Simulation summary

Compound	Space group	System	experimental value	Theory	Remark	Calculated energy gap [eV]
ScPd2In2	P-3m1, No. 164	(10-10) slab, 11.8 Å thick layer	-	r2SCAN meta-GGA	-	0.00
HfFe2Sn	Fm-3m, No. 225	-	-	r2SCAN meta-GGA	-	0.38
AsPO4	R3	-	-	HSE06 hybrid DFT	-	5.90
Ra2CdO3	Cmc21	-	-	HSE06 hybrid DFT	-	2.20
Nb3S2Te4	P3m1	-	-	HSE06 hybrid DFT	-	0.00
AcCrOsO6	P312, No. 149	-	-	HSE06 hybrid DFT	-	1.12
hexagonal sodium antimonide	-	at the r2SCAN+rVV10 geometry	band gap = 1.1 eV (hexagonal, Na3As type, n-type)	DD-r2SCANH with spin-orbit coupling	-	1.33
InAl2GaAsP3	Pm	-	-	HSE06 hybrid DFT	-	1.99
Ra2NbF8	Cm	-	-	HSE06 hybrid DFT	-	2.33
Sr6AsP2Cl3	C2/m, No. 12	-	-	HSE06 hybrid DFT	-	2.10
Nd2PdPb	I4/mmm	-	-	r2SCAN meta-GGA	4f levels left out	0.00
Sb2S2Te	Cm, No. 8	-	-	r2SCAN0	-	1.40
Ge2Br3F	C2/m, No. 12	-	-	r2SCAN+rVV10	-	2.71
Y2Mn3RuSi4	P-4m2, No. 115	-	-	HISS	-	0.00
lead metatantalate	R-3m, No. 166	-	-	HSE06 hybrid DFT	-	4.51
yttrium bromide	R-3, No. 148	-	-	r2SCAN meta-GGA	-	4.52
TiNb2C	P63/mmc, No. 194	(10-10) slab, 8.0 Å thick layer	-	HSE06 hybrid DFT	-	0.00
LiCd5InS7	Pm, No. 6	-	-	HSE06+D3	-	2.20
zincblende magnesium selenide	-	-	band gap = 4.0 eV (zincblende)	HSE06+D3	-	3.82
Ba3P2Se8	P-3m1, No. 164	-	-	HSE06 hybrid DFT	-	1.48
W2InGaO8	Imm2, No. 44	at a pressure of 3 GPa	-	HSE12	-	0.00
Cs3AuCl2	Immm, No. 71	-	-	HSE06 hybrid DFT	-	3.73
Zr2VN3	Amm2, No. 38	lattice parameters set to Nb2VN3 values	-	r2SCAN meta-GGA	-	0.00
Li9NO3	Pm-3m	-	-	DFT-LDA	-	3.09